MgO12V3Y4 (space group P-1) by DFT-HSE06 -> electronic permittivity 4.55, refractive index 2.13, birefringence 0.065, reflectance below the gap 0.131, electronic polarisability 28.9 Å³ per formula unit